Simulation summary

Q: What does DFT-r2SCAN give for monoclinic WMgYNaO6 [P21] (remark: signs depend on the cell's orientation)?
A: The piezoelectric polarisation per unit strain, e34 is 0.55 C/m² and the piezoelectric polarisation per unit strain, e36 is -0.02 C/m².

Q: What does r²SCAN+rVV10 and r²SCAN give for CuAu-ordered InCuTe2?
A: The highest electromechanical coupling k² in the thickness-shear mode is 0.1 %, the maximum effective transverse piezoelectric coefficient e31,f is 0.05 C/m² and the highest piezoelectric harvester figure of merit is 0 GPa.

Task: estimate the r²SCAN+rVV10 with HSE06 band edges result for N on the Te site (NTe) in tetragonal InZn2AgTe4 [I-42m] (growth conditions most conducive to defect formation).
Answer: charge-state 0 formation energy (EF at the VB maximum) 3.46 eV and charge-state -1 formation energy (EF at the VB maximum) 3.51 eV

Q: What does Meep, on r²SCAN give for beta-CuSe?
A: The wire-grid polarizer extinction ratio at 365 nm is 7.1 dB and the WGP transmittance at 365 nm is 77 %.

Q: What does DFT-r2SCAN give for Hf2TiAl [Pmma]?
A: The spectral extent of optical hyperbolicity is 0.00 eV and the average interband contribution to Im(ε) in the 800–2500 nm range is 41.

Q: What does DFT-HSE06 give for interstitial Zr (Zr_i) in ZrHfO4 [P-4m2] (remark: further charges may be stable)?
A: The (+4/+3) level relative to the valence band maximum is 3.40 eV, the (+4/+3) level's depth below the conduction band minimum is 2.56 eV, the (+3/+2) level relative to the valence band maximum is 3.42 eV, the (+3/+2) level's depth below the conduction band minimum is 2.54 eV, the (+2/+1) level relative to the valence band maximum is 4.38 eV and the (+2/+1) level's depth below the conduction band minimum is 1.58 eV.

Q: What does DFT (LDA) give for hexagonal Cu5Mo [P-62m] (keeping the MoNi5 lattice)?
A: The near-Fermi-level density of states (DOS, window half-width ≈ 0.2 eV) is 0.424 states/eV per atom.

Task: estimate the DFT-r2SCAN result for hexagonal Cd3PrP3 [P63/mmc] (at T = 300 K).
Answer: κL ∥ a (within one 100 nm grain) 2.5 W/mK, lattice thermal conductivity along the b axis within a single 100 nm grain 2.5 W/mK and phonon thermal conductivity in the c direction inside one 100 nm grain 0.76 W/mK

Q: What does r²SCAN+rVV10 shifted to the HSE06 gap give for monoclinic PuBr3 [C2/m]?
A: The n (E ∥ a, λ = 589 nm) is 2.00, the refractive index at 589 nm for light polarized along c is 2.08 and the index of refraction for b-polarized light (589 nm) is 2.15.

Q: What does DFT-HSE06 give for Au on Al's site in amorphous Al3O3N (remark: this method failed its lab check in oxides; a learned potential made the glass)?
A: The standard deviation of the (0/-1) charge transition level above the VBM across sites is 0.47 eV, the standard deviation of the (-1/-2) charge transition level above the VBM across sites is 0.40 eV and the standard deviation of the (0/-2) charge transition level above the VBM across sites is 0.40 eV.

Task: estimate the DFT-r2SCAN result for tetragonal Zn5Sc4Ba [P4/mmm].
Answer: E_f -0.31 eV/atom

Task: estimate the DFT-r2SCAN result for TbCo4Ga [Cmmm].
Answer: E_f -0.24 eV/atom